When YScI6 (C2) is calculated with r2SCAN + SOC, the valence-band spin splitting Δv is 0.00 meV and the spin-orbit-induced spin splitting in the conduction band is 0.00 meV.
We ran DFT-HSE06 on nickel(III) phosphate (Pna2_1) and found that its computed Eg is 3.01 eV.
When KLi2Au2As2 (R-3m) is calculated with DFT-r2SCAN, the average interband ε₂ between 800 and 2500 nm is 7.0.
When PbI2 on MoSi2N4 is calculated with r2SCAN+rVV10 with HSE06 band edges, the conduction-band edge of PbI2 above that of MoSi2N4 is -0.676 eV.
When CsMg4BiSb2 (P4/mmm) is calculated with r2SCAN+rVV10, the Cs 5p electron count per atom (filled states) is 6.0, the occupied Cs 5p band centre relative to the VBM is -8.89 eV, the Bi 6s electron count per atom (filled states) is 1.8, the occupied Bi 6s band centre relative to the VBM is -10.88 eV, the Bi 6p electron count per atom (filled states) is 5.0 and the occupied Bi 6p band centre relative to the VBM is -2.40 eV.
We ran DFT-r2SCAN on a neutral oxygen vacancy (V_O) in brookite titanium(IV) oxide (Wyckoff position 8c at (0.18, 0.51, 0.35), O-rich limit) and found that its E_form is 5.00 eV.
We ran r2SCAN on a learned potential's paths on Sr_i migration in strontium aluminum niobate (Fm-3m) (ion charge: 2, path: the easiest that leads in all three directions) and found that its 3D migration barrier is 1.43 eV.
When a rhenium-for-tungsten substitution (Re_W) in tungstenite (tungsten(IV) sulfide) (P6_3/mmc) is calculated with DFT-HSE06 (remark: the donor level of Re_W is probably too deep; shallow levels aren't counted), the max. stable charge state is 1 e and the q_min (most negative stable charge) is -1 e.
We ran optB88-vdW on rock-salt scandium(III) nitride ((110) biaxial strain, ε∥ = +3%, ε⊥ = 0) and found that its lowest zone-centre optic mode frequency (negative when imaginary) is 191.2 cm⁻¹.
We ran DFT-r2SCAN on CuCoHfS4 (Imma) (remark: has imaginary modes; without LO-TO splitting) and found that its highest Γ-point phonon frequency is 413 cm⁻¹.
When ScNi2Si3 (I4/mmm) (+2% uniaxial deformation along [100]) is calculated with DFT-PBEsol, the average volume per atom is 14.0 Å3/atom.
When Ca2LaSi4 (Immm) is calculated with DFT-r2SCAN, the formation energy per atom is -0.65 eV/atom.
We ran PET-OMAD-S (machine-learned potential) on BaSrAgBi (F-43m) and found that its lowest zone-centre optic mode frequency (negative when imaginary) is 50.35 cm⁻¹.
We ran DFT-HSE06 on Ta2NbSe2S4 (P3m1) and found that its computed Eg is 0.00 eV.
We ran DFT-r2SCAN on La3PdCu2In3 (P-62m) and found that its imaginary part of the interband dielectric function at 0.5 eV is 49, its imaginary part of the interband dielectric function at 0.75 eV is 35, its imaginary part of the interband dielectric function at 1 eV is 32, its imaginary part of the interband dielectric function at 1.25 eV is 28, its imaginary part of the interband dielectric function at 1.5 eV is 24 and its imaginary part of the interband dielectric function at 2 eV is 23.
We ran DFT-HSE06 on SmCuPb (P6_3mc) and found that its undoped Seebeck coefficient at room temperature is -13 μV K⁻¹, its undoped Seebeck coefficient at 600 K is -22 μV K⁻¹ and its undoped Seebeck coefficient at 900 K is -27 μV K⁻¹.
We ran r2SCAN+rVV10 on LuPt3Ge (P4mm) and found that its formation energy per atom is -0.95 eV/atom.
We ran DFT-r2SCAN on WMn2Pt9 (P4/mmm) (remark: metallic, and in good metals electrons carry most of the heat) and found that its bulk-to-shear modulus ratio is 2.44, its speed of longitudinal sound waves is 4.48 km/s, its sound velocity vT (shear mode) is 2.31 km/s, its mean sound velocity vm is 2.59 km/s, its ΘD is 311 K and its minimum phonon thermal conductivity is 0.83 W m⁻¹ K⁻¹.
When Ca2NiAsO6 (P2_1/m) is calculated with r2SCAN+U, the conduction-band effective mass along b is 2.0 m_0 and the effective electron mass m*e (∥ [10−1]) is 3.7 m_0.
We ran DFT-r2SCAN on potassium lutetium double phosphate (P2_1/m) and found that its formation energy per atom is -2.81 eV/atom.
When SrAu3 (Pnma) is calculated with DFT-r2SCAN, the density of states at the Fermi level is 0.26 per eV per atom.
We ran r2SCAN + SOC on hole carriers in WCoB (Pnma) (remark: The undoped crystal's own electrons and holes change the coefficient by 10 μV/K or more up to 10²¹ per cm³ at 300 K, up to 10²¹ at 600 K and up to 10²¹ at 900 K, and the second set's often at heavier doping and lower temperature too. Those values, of which some even have their sign reversed, hang on the overlap, and on giving electrons and holes the same relaxation time. r2SCAN can close a real gap. HSE06 gives these bands no gap) and found that its maximum PF/τ at 600 K is 1.9e-05 ×10¹⁰ W/(m K² s) and its maximum PF/τ at 900 K is 0.00024 ×10¹⁰ W/(m K² s).
We ran r2SCAN+rVV10 shifted to the HSE06 gap on Cs4Os2OCl10 (Pbca) and found that its static refractive index n(0) is 2.16, its ε∞ is 4.66, its refractive index n (λ = 589 nm) is 3.43, its long-wavelength birefringence is 0.296, its birefringence Δn at 589 nm is 1.286 and its photon energy at which the direct absorption coefficient reaches 1 μm⁻¹ is 1.87 eV.
When Cd4TeSe3 (Pmm2) is calculated with DFT-r2SCAN, the large-polaron binding energy for holes is 20 meV and the large-polaron binding energy for electrons is 8 meV.
We ran DFT-r2SCAN on β-magnesium pyrovanadate and found that its root-mean-square displacement of Mg along one axis at 298 K is 0.084 Å, its root-mean-square displacement of V along one axis at 298 K is 0.076 Å and its root-mean-square displacement of O along one axis at 298 K is 0.101 Å.
When P-3m1 MgBr2(0001) on P4/nmm SnO(001) is calculated with r2SCAN+rVV10 with HSE06 band edges, the valence-band edge of MgBr2 above that of SnO is -3.55 eV and the conduction-band edge of MgBr2 above that of SnO is 1.67 eV.
We ran r2SCAN + SOC on electrons in the conduction band of half-Heusler TbNiSb (F-43m) (remark: The undoped crystal's own electrons and holes change the coefficient by 10 μV/K or more up to 10¹⁹ per cm³ at 600 K and up to 10²⁰ at 900 K, and the second set's often at heavier doping and lower temperature too. Those values, of which some even have their sign reversed, hang on the gap, and on giving electrons and holes the same relaxation time. In the DFT code and without spin-orbit coupling, HSE06 gives these bands a gap of 0.47 eV) and found that its Seebeck coefficient at 900 K and a carrier concentration of 1e+18 cm⁻³ is 11 μV K⁻¹, its Seebeck coefficient at 900 K and a carrier concentration of 1e+19 cm⁻³ is -88 μV K⁻¹, its Seebeck coefficient at 900 K and a carrier concentration of 1e+20 cm⁻³ is -308 μV K⁻¹ and its Seebeck coefficient at 900 K and a carrier concentration of 1e+21 cm⁻³ is -148 μV K⁻¹.
When GaAs(110) (F-43m)/AlP(110) (F-43m) is calculated with r2SCAN+rVV10 with HSE06 band edges, the valence-band edge of GaAs above that of AlP is 1.20 eV.
We ran DFT-HSE06 on K2FeIrO6 (Fm-3m) and found that its computed Eg is 0.00 eV.
We ran DFT-r2SCAN on Sr2ErRuO6 (P21/c) and found that its Sr-site Vzz is -4.20 ×10²¹ V/m², its ηQ(Sr) is 0.53, its magnitude of CQ(Sr) is 31.0 MHz, its position of the highest-frequency peak in the strontium NQR spectrum is 5.05 MHz, its Ru-site Vzz is 0.44 ×10²¹ V/m² and its ηQ(Ru) is 0.97.
When BaPt5Ge2 (Immm) is calculated with DFT-r2SCAN, the DOS at EF with SOC is 0.34 per eV per atom.
We ran DFT-r2SCAN on Sc2HfPt3 (Immm) and found that its average Bader volume of Sc is 10.8 Å^3, its average Bader volume of Hf is 12.1 Å^3 and its average Bader volume of Pt is 25.9 Å^3.